Computed values

Task: estimate the GGA-PBEsol result for Al3B2As5 (R3m).
Answer: volume of the unit cell (hexagonal axes) 572.4 Å³ and number of formula units Z 3

Task: estimate the MACE-MPA-0 (machine-learned potential) result for SiO₂ (P6₂22, #180).
Answer: volume of the unit cell 125.9 Å³ and number of atoms in the cell 9

Q: What does GGA-PBE give for ScCo₃Al₂ intermetallic (P3̄m1, #164)?
A: The volume of the unit cell (6 atoms) is 76.44 Å³.

Q: What does GGA-PBEsol give for MoW₆Al intermetallic (C2/m, #12)?
A: The volume of the unit cell is 247.8 Å³, the number of formula units Z is 2 and the volume per atom is 15.49 Å³.

Task: estimate the r2SCAN meta-GGA result for Zr₆MoAg intermetallic (I4/mmm, #139).
Answer: volume of the unit cell 338.6 Å³, number of atoms in the cell 16 and volume per atom 21.16 Å³

Q: What does PET-OMat-S (machine-learned potential) give for ruthenium boride (Ru₂B₃) (P6₃/mmc, #194)?
A: The volume of the unit cell (Z = 2) is 94.56 Å³.

Q: What does r2SCAN meta-GGA give for Mg₈NiZn₂ intermetallic (C2/m, #12)?
A: The volume of the unit cell (Z = 2) is 419.1 Å³.

Q: What does GGA-PBEsol give for lithium yttrium lutetium arsenide (Li₆YLuAs₄) (C2/m, #12)?
A: The volume of the unit cell (24 atoms) is 400.1 Å³.

Task: estimate the PET-OMat-S (machine-learned potential) result for Cs₂PbClI₄Br (I4mm, #107) (remark: doubtful: it relaxed to a cell whose proportions differ from the given one's by over 8%).
Answer: volume of the unit cell (18 atoms) 817.8 Å³ and volume per atom 45.43 Å³

Q: What does HSE06 hybrid DFT give for MgCu₂SiTe₃Se (Cm, #8)?
A: The volume of the unit cell is 423.8 Å³ and the number of formula units Z is 2.

Task: estimate the HSE12+SOC result for MoSi₂C₃ (P6₃mc, #186).
Answer: volume of the unit cell (12 atoms) 132.2 Å³

Q: What does DFT-LDA give for strontium calcium hafnium oxide (SrCaHf₂O₆) (P4/mmm, #123)?
A: The volume of the unit cell is 133.3 Å³ and the number of atoms in the cell is 10.

Task: estimate the PET-OMAD-S (machine-learned potential) result for tantalum titanium vanadium carbide (Ta₃TiVC₅) (I4mm, #107).
Answer: volume of the unit cell 207.6 Å³ and number of atoms in the cell 20

Q: What does GGA-PBEsol give for Al₂BAs₃ (P3m1, #156)?
A: The volume of the unit cell (6 atoms) is 118.9 Å³.

Task: estimate the r2SCAN meta-GGA result for HfZrNi intermetallic (Fmmm, #69).
Answer: volume of the unit cell 432.2 Å³, number of formula units Z 8 and volume per atom 18.01 Å³

Q: What does GGA-PBEsol give for YNi₂Al₃ intermetallic (P6/mmm, #191)?
A: The volume of the unit cell is 92.96 Å³ and the number of formula units Z is 1.

Task: estimate the r2SCAN+U result for SrNiHf2O6 (P212121).
Answer: volume of the unit cell 1024 Å³, number of formula units Z 8 and volume per atom 12.80 Å³

Task: estimate the GGA-PBEsol result for γ-MoC.
Answer: volume of the unit cell 20.35 Å³ and number of formula units Z 1

Q: What does GGA-PBE give for tau-boride Tm₂Ni₂₁B₆?
A: The volume of the unit cell is 1201 Å³ and the number of formula units Z is 4.

Q: What does r2SCAN+rVV10 give for CaPb3Te4 (R-3m)?
A: The volume of the unit cell (hexagonal axes) is 811.0 Å³, the number of atoms in the cell is 24 and the volume per atom is 33.79 Å³.

Task: estimate the GGA-PBEsol result for Ti₃Ag₂Al intermetallic (P4/mmm, #123).
Answer: volume of the unit cell (Z = 1) 96.60 Å³

Task: estimate the r2SCAN+rVV10 result for K₂Nb₂O₅S (P4mm, #99).
Answer: volume of the unit cell 158.0 Å³, number of atoms in the cell 10 and volume per atom 15.80 Å³

Q: What does GGA-PBE give for Ba5PtTlGa (Fmmm)?
A: The volume of the unit cell is 2585 Å³, the number of atoms in the cell is 64 and the volume per atom is 40.39 Å³.

Q: What does PET-OMat-S (machine-learned potential) give for AlGa2P3 (Imm2)?
A: The volume of the unit cell is 250.5 Å³, the number of formula units Z is 2 and the volume per atom is 20.87 Å³.

Task: estimate the GGA-PBEsol result for nickel zinc germanide (Ni₂Zn₂Ge) (P3̄m1, #164).
Answer: volume of the unit cell 66.60 Å³ and number of formula units Z 1

Task: estimate the r2SCAN meta-GGA result for Ag₂CdGeSe₂S₂ (P1, #1).
Answer: volume of the unit cell 197.2 Å³ and number of atoms in the cell 8

Task: estimate the HSE12 result for Au₅Sn intermetallic (P2/m, #10) (remark: doubtful).
Answer: volume of the unit cell 110.4 Å³ and number of formula units Z 1

Task: estimate the PET-OMAD-S (machine-learned potential) result for hafnium zirconium titanium nitride (HfZrTi₂N₂) (Amm2, #38).
Answer: volume of the unit cell 164.2 Å³ and number of formula units Z 2

Task: estimate the optB88-vdW result for GaAl6As6P (R3m).
Answer: volume of the unit cell (hexagonal axes, Z = 3) 975.3 Å³

Q: What does GGA-PBEsol give for orthorhombic Mo₂C?
A: The volume of the unit cell (12 atoms) is 146.6 Å³.

Task: estimate the SCAN+rVV10 result for SnGeSe₂ (C2, #5).
Answer: volume of the unit cell (32 atoms) 804.5 Å³

Q: What does optB88-vdW give for TaMoN2 (P-6m2)?
A: The volume of the unit cell (4 atoms) is 42.54 Å³.